At the HSE level, orthorhombic TiGe (Pnma) (with the lattice vectors of ZrGe) shows a density of states within about 0.2 eV of the Fermi level of 0.268 states/eV per atom.
At the SevenNet-0 (machine-learned potential) level, Hf2Co (I4/mcm) shows a shear modulus (Hill average) of 10.36 GPa, a Young's modulus (Hill average) of 30.18 GPa, an elastic constant C11 of 147.1 GPa, an elastic constant C12 of 123.8 GPa, an elastic constant C13 of 104.1 GPa and an elastic constant C33 of 118.3 GPa.